First-principles data

BBaBrO3Pb (space group P3, trigonal); LDA; conduction-band effective mass 1.26 mₑ
GaSc (space group Pm-3m, cubic); r²SCAN; Drude plasma energy ħΩ_p 3.82 eV; √⟨v_F²⟩ 5.10 ×10⁵ m/s; ρλ 19.9 ×10⁻¹⁶ Ω m²
Al3GeIrSnY3 (space group P-6, hexagonal); r²SCAN; mean Y Bader volume 15.9 Å³; mean Ir Bader volume 38.2 Å³; mean Al Bader volume 11.4 Å³; mean Sn Bader volume 35.4 Å³; mean Ge Bader volume 30.9 Å³
SrV2SbO8 (space group C2/m); r2SCAN+U; B0 53 GPa
HgS3Zn2 (space group Fdd2, orthorhombic), S vacancy (V(S)), 16b (0.02, 0.42, 0.62); r2SCAN with HSE06 band edges (remark: further charges may be stable); (2+/0) level relative to the valence band maximum 0.85 eV; (2+/0) level's depth below the conduction band minimum 1.26 eV
Ru2WZn(110) slab (space group Fm-3m, cubic), t_film = 6.4 Å; vdW-DF3-opt1; workfunction 4.98 eV
As2Co2Eu (space group I4/mmm, tetragonal); r²SCAN; DOS at EF 0.52 per eV per atom
Mo2(PO4)3 (space group P1); r2SCAN+U; nearest-neighbour P–O distance 1.50 Å; nearest-neighbour Mo–O distance 1.88 Å